DFT (r2SCAN) gives titanium iron aluminum boride (Ti2Fe5AlB2) [P4/mbm] a calculated VBM–CBM gap of 0.0 eV. hybrid DFT (HSE06) predicts that C4H7O2N [P21] has a calculated VBM–CBM gap of 6.5 eV. HSEsol gives Cd7Mg8SrTe4Se12 [P1] a calculated VBM–CBM gap of 2.4 eV. r²SCAN+rVV10 predicts that actinium silver sulfide (Ac6AgS5) [P4/mmm] has a calculated VBM–CBM gap of 0.0 eV. r²SCAN+rVV10 gives barium tin sulfide (Ba3SnS) [Pnma] a calculated VBM–CBM gap of 0.9 eV. hybrid DFT (HSE06) predicts that Na6NpO6 [R-3] has a calculated VBM–CBM gap of 4.3 eV. hybrid DFT (HSE06) gives NaYW2O8 [I-4] a calculated VBM–CBM gap of 5.5 eV. hybrid DFT (HSE06) gives Ca3Bi2 [R-3c] a calculated VBM–CBM gap of 1.2 eV.